Task: estimate the hybrid DFT (HSE06) result for ThZnSbP in P3m1.
Answer: unit cell volume (Z = 1) 110.7 Å³

Q: What does DFT (PBEsol) give for Al1 Ir1 W6 in #200?
A: The unit cell volume (8 atoms) is 122.3 Å³.

Task: estimate the rev-vdW-DF2 result for S5 Te3 Ti4 in #156.
Answer: unit cell volume 264.5 Å³ and number of formula units Z 1

Task: estimate the DFT (r2SCAN) result for chalcopyrite AgInTe2.
Answer: unit cell volume (16 atoms) 545.6 Å³ and volume per atom 34.10 Å³

Task: estimate the DFT (r2SCAN) result for CaZr5C3 in P21/m.
Answer: unit cell volume (Z = 8) 1360 Å³

Q: What does r²SCAN+rVV10 give for NbSn2PtS8 in P2/m?
A: The unit cell volume is 257.4 Å³ and the number of atoms in the cell is 12.

Q: What does DFT (r2SCAN) give for double perovskite NaLa2TaO6?
A: The unit cell volume (20 atoms) is 277.6 Å³.

Q: What does SevenNet-0 (machine-learned potential) give for NaLiGe4O6 in P-3m1?
A: The unit cell volume (12 atoms) is 155.5 Å³.

Q: What does DFT (r2SCAN) give for O7 Pt3 Zn1 in #31?
A: The unit cell volume (22 atoms) is 262.7 Å³.

Task: estimate the PET-OMat-S (machine-learned potential) result for Pd1 Sn1 U1 in #194.
Answer: unit cell volume 125.6 Å³ and number of atoms in the cell 6

Task: estimate the DFT (PBEsol) result for Cs2AgCoI5Cl in Cm.
Answer: unit cell volume 722.4 Å³ and number of formula units Z 2

Q: What does r²SCAN+rVV10 give for Al3 V2 in #213?
A: The unit cell volume (Z = 4) is 295.8 Å³ and the volume per atom is 14.79 Å³.

Task: estimate the DFT (PBEsol) result for Mg1 S3 Zn2 in #160.
Answer: unit cell volume (hexagonal axes) 365.4 Å³ and number of formula units Z 3

Task: estimate the SevenNet-0 (machine-learned potential) result for CaIrO3-type Ga2O3 in Cmcm.
Answer: unit cell volume (20 atoms) 192.5 Å³ and volume per atom 9.623 Å³

Q: What does SevenNet-l3i5+D3(BJ) (machine-learned potential) give for LaScTaNbO8 in I-4?
A: The unit cell volume (24 atoms) is 301.7 Å³.

Task: estimate the DFT (r2SCAN) result for ScPdGe in P-62m.
Answer: unit cell volume 153.8 Å³ and number of atoms in the cell 9